First-principles data

When Ho2NiS4 (Pnma) is calculated with GGA-PBE, the unit-cell volume (28 atoms) is 566.7 Å³ and the volume per atom is 20.24 Å³.
We ran GGA-PBEsol on Na3Ir3Se5S (Cm) and found that its unit-cell volume is 475.2 Å³, its number of atoms in the cell is 24 and its volume per atom is 19.80 Å³.
When AgTlVF₆ (#216) is calculated with r2SCAN meta-GGA, the unit-cell volume (Z = 4) is 616.2 Å³.
When MgNi2O4 (Pnma) is calculated with r2SCAN+U, the unit-cell volume (Z = 4) is 249.8 Å³.
When KNiCrF₆ (#74) is calculated with PBE+U, the unit-cell volume is 553.7 Å³, the number of atoms in the cell is 36 and the volume per atom is 15.38 Å³.
We ran r2SCAN meta-GGA on Zr₂Ti₂Hf₃Si₅ (#5) and found that its unit-cell volume is 422.9 Å³ and its number of atoms in the cell is 24.
When MgBeCu₂F₈ (#2) is calculated with GGA-PBEsol, the unit-cell volume (12 atoms) is 123.0 Å³.
When V₂GaSn (#65) is calculated with r2SCAN meta-GGA, the unit-cell volume is 3094 Å³, the number of formula units Z is 40 and the volume per atom is 19.34 Å³.
When LaCu2Ga2 (I4/mmm) is calculated with r2SCAN+rVV10, the unit-cell volume is 181.6 Å³ and the number of atoms in the cell is 10.
We ran SevenNet-l3i5 (machine-learned potential) on YAuOS (P3m1) and found that its unit-cell volume (4 atoms) is 94.08 Å³.
We ran r2SCAN+rVV10 on Cs₂KRbSe₂ (#115) and found that its unit-cell volume is 267.7 Å³ and its number of formula units Z is 1.
We ran HSE06 hybrid DFT on BaZrO₃ (barium zirconate) (#140) and found that its unit-cell volume (Z = 4) is 294.6 Å³.
When ScAl₂CON (#166) is calculated with rev-vdW-DF2, the unit-cell volume (hexagonal axes, Z = 6) is 403.2 Å³.
We ran PET-OMat-S (machine-learned potential) on monoclinic HfO2 (P21/c) and found that its unit-cell volume is 140.1 Å³ and its number of atoms in the cell is 12.
We ran r2SCAN meta-GGA on K₂Au₅P₂ (#166) and found that its unit-cell volume (hexagonal axes) is 712.5 Å³ and its number of formula units Z is 3.
When CdHg4S3Te2 (Imm2) is calculated with WC, the unit-cell volume is 563.7 Å³, the number of atoms in the cell is 20 and the volume per atom is 28.18 Å³.